Q: What does r2SCAN meta-GGA give for HfW2ZrSi4 [Pm]?
A: The average of the 7 shortest interatomic distances from the Zr site is 2.769 Å.